Simulation summary

LiAlP2S6 (space group C2/c) by r2SCAN+rVV10 -> hole density-of-states effective mass 3.6 m_0, NV (300 K) 1.7e+20 cm^-3, splitting of the top two valence bands 0.03 eV
alpha-Zr(HPO4)2·H2O by r2SCAN+rVV10 -> hole density-of-states effective mass 9.9 m_0, NV (300 K) 7.8e+20 cm^-3, splitting of the top two valence bands 0.00 eV